[r²SCAN] MnYb2H6 (Fm-3m): magnetic moment = 0.11 μB per atom
[anisotropic Eliashberg theory in r²SCAN] YCa3Te4 (P4/mmm): Tc within anisotropic Migdal-Eliashberg theory at the r2SCAN level = 4.0 K
[r²SCAN+rVV10] HfFeNS2 (R-3m): formation energy = -1.18 eV/atom
[r²SCAN] Ba5Si2Sb (I4/mcm): bulk elastic modulus = 28 GPa